PET-OMat-S+D3(BJ) (machine-learned potential) gives Sr2SnI6 (C2/m, no. 12) a volume of the unit cell (18 atoms) of 781.0 Å³ and a volume per atom of 43.39 Å³.
SevenNet-0 (machine-learned potential) gives In4B2As5Sb (P3m1) a cell volume V (12 atoms) of 294.7 Å³ and a volume per atom of 24.56 Å³.
r²SCAN predicts that Ca2PdZrO6 (P21/c) has a unit-cell volume of 242.2 Å³ and a number of formula units Z of 2.
r2SCAN+rVV10 gives CuNi2Cl6 (C2/m, no. 12) a unit cell volume (18 atoms) of 356.2 Å³.
r²SCAN gives MgPt (P213, no. 198) a unit cell volume of 128.2 Å³, a number of formula units Z of 4 and a volume per atom of 16.03 Å³.
r²SCAN predicts that BaSr3Ag4 (Im-3m, no. 229) has a unit cell volume of 489.6 Å³ and a number of formula units Z of 2.
r2SCAN+rVV10 gives Sc2CuAl (Fm-3m, no. 225) a unit-cell volume of 293.0 Å³ and a number of atoms in the cell of 16.
PET-OMAD-S (machine-learned potential) gives MgZn3S3Se (R3m, no. 160) a unit cell volume (hexagonal axes) of 499.1 Å³ and a number of formula units Z of 3.
BLYP predicts that CrAlHfN3 (I4mm, no. 107) has a cell volume V (Z = 2) of 124.3 Å³.
PBEsol predicts that SrMoS4 (I41/amd, no. 141) has a volume of the unit cell of 673.3 Å³ and a number of atoms in the cell of 24.
PBE predicts that Cd3HgSeTe3 (Cm, no. 8) has a unit cell volume of 556.8 Å³ and a number of atoms in the cell of 16.
PBEsol gives Tb2CoGa8 (P4/mmm, no. 123) a volume of the unit cell (11 atoms) of 191.1 Å³ and a volume per atom of 17.37 Å³.
PBE+D3(BJ) gives SnSTe (P-6m2, no. 187) a conventional cell volume (Z = 2) of 150.7 Å³.
vdW-DF3-opt2 gives KSePS (Cc) a conventional cell volume (16 atoms) of 437.3 Å³.
rSCAN gives NbRu2Ti (Fm-3m, no. 225) a unit cell volume of 241.4 Å³ and a number of formula units Z of 4.
r²SCAN predicts that K2TaAlO6 (I4/mmm, no. 139) has a unit-cell volume (Z = 2) of 238.2 Å³.
RPBE gives RuCo2Pt3Ni2 (P4mm, no. 99) a volume of the unit cell (8 atoms) of 107.1 Å³ and a volume per atom of 13.39 Å³.
r²SCAN gives RbKCeF6 (P-31c, no. 163) a unit-cell volume (Z = 2) of 393.3 Å³ and a volume per atom of 21.85 Å³.
HSE06 gives WRu5Al4 (P4/mmm, no. 123) a volume of the unit cell (Z = 1) of 135.0 Å³ and a volume per atom of 13.50 Å³.
MACE-MPA-0 (machine-learned potential) predicts that FeNi2 (Cmcm) has a volume of the unit cell (Z = 4) of 135.6 Å³.
r²SCAN predicts that Ti2GaSi3 (Amm2, no. 38) has a unit cell volume (12 atoms) of 174.9 Å³ and a volume per atom of 14.58 Å³.
PBE gives MgIr3 (P63/mmc) a volume of the unit cell (Z = 2) of 118.6 Å³ and a volume per atom of 14.83 Å³.
AM05 gives ZrRuFeSi (Imm2, no. 44) a unit cell volume (8 atoms) of 108.7 Å³.
MS-PBEl predicts that SrCu2 (Fd-3m, no. 227) has a unit cell volume (24 atoms) of 472.6 Å³ and a volume per atom of 19.69 Å³.